Computed values

Formula, Space group, System, Method, Result
MnNi₃Mg₃O₈, R3̄m, -, hybrid DFT (HSE06), calculated band-gap energy 3.8 eV
Al₂GaInN₄, P4̄2m, 2.5 GPa, DFT (PBEsol), lowest q = 0 optical phonon frequency ν_opt (minus sign if imaginary) 152.6 cm^-1; lattice thermal conductivity (κxx + κyy + κzz)/3 at 300 K 90.63 W m⁻¹ K⁻¹; in-plane (⊥ c) lattice thermal conductivity at 300 K 98.36 W m⁻¹ K⁻¹; lattice contribution to the c-axis thermal conductivity at 300 K 75.16 W m⁻¹ K⁻¹; direction-averaged lattice contribution to the thermal conductivity at 300 K with every element isotopically pure 92.70 W m⁻¹ K⁻¹
Nb₂Bi₂RaO₉, Fmm2, -, DFT (r2SCAN), energy above hull (E_hull) 20 meV atom⁻¹; cohesive energy of the solid 5.60 eV atom⁻¹; density ρ 7.89 g/cm³; SOC-corrected formation energy -2.359 eV atom⁻¹
SnTiO₄, Cm, "nitrogen-for-oxygen substitution (N_O), position 2a, x/a = 0.79, y/b = 0, z/c = 0.45", r²SCAN with HSE06 band edges, "zero-phonon energy for electron capture at a centre of charge 0 1.90 eV; relaxation energy for electron capture in charge state 0 1.21 eV; ⟨ħω⟩ (e⁻ capture, initial q = 0) 56 meV; lower-bound estimate of the Huang–Rhys parameter S for electron trapping in charge state 0 21.7; classical CC-diagram barrier to nonradiative electron trapping by a defect of charge 0 0.10 eV; emission peak energy for radiative electron capture in charge state 0 0.69 eV"
PbBaF₆(112̄0), R3̄, 11.1 Å thick film, hybrid DFT (HSE06), surface electron affinity χ 5.3 eV
CoCuNaO₄, P2/m, -, r²SCAN+U, ωp 1.81 eV; square root of the mean-square Fermi velocity 1.80 ×10⁵ m/s; ρλ 28.2 ×10⁻¹⁶ Ω m²; plasma frequency along the direction where it is lowest 0.50 eV; maximum Drude plasma frequency 2.43 eV; ρ × λ (best axis) 15.9 ×10⁻¹⁶ Ω m²
C₅H₁₂CdCl₃N, Cc, -, hybrid DFT (HSE06), high-frequency dielectric constant 2.73; refractive index n 1.65; double refraction 0.045; sub-gap reflectivity R 0.061; electronic part of the polarisability (αel) 20.1 Å³ per formula unit
Sr3Pt7Au2, C2/m, -, vdW-DF-cx, DOS within ~0.4 eV of EF 0.516 states/eV per atom